First-principles data

Compound, Symmetry, Functional, Remark, Result
Nb2MoO8, Cmm2, PET-OMat-S (machine-learned potential), -, cell volume 321.5 Å³; number of atoms in the cell 22; volume per atom 14.61 Å³
Cs2ZnO2, Ibam, HSEsol, -, cell volume (Z = 4) 434.4 Å³
manganese carbodiimide, P63/mmc, r2SCAN-L, not the ground state, cell volume (8 atoms) 91.99 Å³
silicon carbide, Ima2, HSE06 hybrid DFT, -, cell volume (152 atoms) 1575 Å³; volume per atom 10.36 Å³
PtAu, P-3m1, DFT-LDA, -, cell volume (4 atoms) 63.24 Å³
lithium oxalate, P21/c, r2SCAN meta-GGA, -, cell volume 153.9 Å³; number of atoms in the cell 16
CuAl2SbO6, R3, r2SCAN+rVV10, -, cell volume (hexagonal axes) 293.7 Å³; number of formula units Z 3
TmNb2B6, P6/mmm, r2SCAN meta-GGA, -, cell volume 88.20 Å³; number of formula units Z 1
graphite (carbon), P63/mmc, RPBE, it relaxed far from the starting structure, cell volume (4 atoms) 52.08 Å³; volume per atom 13.02 Å³
Cu2RhCoAl4, P4/mmm, SevenNet-l3i5 (machine-learned potential), -, cell volume 103.3 Å³; number of atoms in the cell 8
La3Ga5ZrO14, P321, r2SCAN meta-GGA, -, cell volume (23 atoms) 308.4 Å³; volume per atom 13.41 Å³
ordered Al0.25Ga0.75Se2, P1, PET-OMat-S+D3(BJ) (machine-learned potential), -, cell volume 298.9 Å³; number of atoms in the cell 12